Calculated properties

At the DFT-r2SCAN level, Ta2MnB2 (space group P4/mbm) shows a cell volume (10 atoms) of 112.0 Å³.
At the PET-OMat-S (machine-learned potential) level, CdTe (space group P6_3/mmc) shows a unit cell volume (4 atoms) of 138.7 Å³ and a volume per atom of 34.67 Å³.
At the DFT-r2SCAN level, EuHfF7 (space group P21) shows a volume of the conventional unit cell (Z = 2) of 287.6 Å³ and a volume per atom of 15.98 Å³.
According to r²SCAN+U, CuVO3 (space group Cmcm) has a unit-cell volume (Z = 4) of 274.0 Å³.
At the DFT (LDA) level, Ti2S4Br3Cl (space group P1) shows a volume of the conventional unit cell of 215.6 Å³ and a number of formula units Z of 1.
At the optB86b-vdW level, Ga2AlP2As (space group P-3m1) shows a unit cell volume (6 atoms) of 105.0 Å³.
According to DFT-r2SCAN, NbSe (space group P4/nmm) has a unit cell volume (Z = 2) of 80.69 Å³.
At the DFT-r2SCAN level, Ti7MoN8 (space group Amm2) shows a conventional cell volume (128 atoms) of 1222 Å³.
At the DFT-r2SCAN level, laurionite-type Sr(OH)I shows a unit-cell volume (Z = 4) of 357.6 Å³.
At the DFT-PBE level, VO2(R) shows a volume of the unit cell of 59.85 Å³ and a number of formula units Z of 2.
According to DFT-r2SCAN, Th (space group Fm-3m) has a cell volume V (4 atoms) of 128.0 Å³.
According to DFT-r2SCAN, AgTaO3 (space group P4/mbm) has a volume of the unit cell of 121.5 Å³ and a number of atoms in the cell of 10.
At the DFT-PBEsol level, Cd2ZnTe3 (space group I-4m2) shows a conventional cell volume (Z = 2) of 385.1 Å³.
According to BLYP, rutile NbO2 has a unit cell volume of 73.99 Å³ and a number of formula units Z of 2.
At the DFT-r2SCAN level, Cd3Te2Cl2 (space group I2_13) (remark: doubtful: two programs disagree under PBEsol) shows a cell volume of 838.0 Å³ and a number of formula units Z of 4.
At the DFT-r2SCAN level, Zr2Ti3Si4 (space group P2_1/c) shows a volume of the unit cell (18 atoms) of 292.0 Å³.
According to MACE-MPA-0 (machine-learned potential), Ba4N2BrI (space group R-3m) has a unit-cell volume (hexagonal axes) of 748.6 Å³ and a number of formula units Z of 3.
According to r²SCAN+U, MgFeGe2O6 (space group C2/c) has a unit cell volume (Z = 4) of 446.0 Å³.
At the r²SCAN+rVV10 level, C2H6KO6P (space group P2_1/c) shows a unit cell volume of 653.4 Å³ and a number of formula units Z of 4.
At the DFT-r2SCAN level, Y3Ru2Ge (space group P4/mmm) shows a unit cell volume (Z = 1) of 123.2 Å³.
According to PET-OMAD-S (machine-learned potential), Nb4Zr2C3 (space group C2/m) has a volume of the unit cell of 264.5 Å³, a number of formula units Z of 2 and a volume per atom of 14.70 Å³.
According to rev-vdW-DF2, ordered In0.75Ga0.25P (space group Pmm2) has a unit cell volume (8 atoms) of 199.0 Å³ and a volume per atom of 24.88 Å³.
At the PET-OMAD-S (machine-learned potential) level, ordered HgTe0.5Se0.25S0.25 (space group Cm) shows a volume of the conventional unit cell (16 atoms) of 530.9 Å³ and a volume per atom of 33.18 Å³.
At the DFT-PBEsol level, Nb8V2Mo (space group C2/m) shows a unit cell volume (Z = 2) of 363.0 Å³.
According to DFT-HSE06, InS (space group I4/mcm) has a volume of the conventional unit cell (16 atoms) of 414.7 Å³.
At the DFT-PBEsol level, zinc-blende AlAs (space group F-43m) shows a unit-cell volume of 183.2 Å³ and a number of formula units Z of 4.
At the PBE0 level, LiClO4 (space group Pnma) shows a unit-cell volume of 294.0 Å³ and a number of formula units Z of 4.
According to DFT-PBE, YInP2 (space group R-3m) has a volume of the conventional unit cell (hexagonal axes) of 264.7 Å³, a number of atoms in the cell of 12 and a volume per atom of 22.05 Å³.
According to PET-OMat-S (machine-learned potential), HfCuIn (space group P6_3mc) has a unit cell volume of 112.6 Å³ and a number of formula units Z of 2.
At the vdW-DF-cx level, LaPdCuGa (space group R3m) shows a volume of the conventional unit cell (hexagonal axes) of 236.3 Å³, a number of atoms in the cell of 12 and a volume per atom of 19.69 Å³.
According to PET-OMAD-S (machine-learned potential), MgIn2 (space group R32) has a volume of the unit cell (hexagonal axes) of 428.3 Å³ and a number of atoms in the cell of 18.
According to GFN1-xTB (tight binding), Bi2Te3 (space group Cm) has a unit cell volume (Z = 2) of 301.2 Å³ and a volume per atom of 30.12 Å³.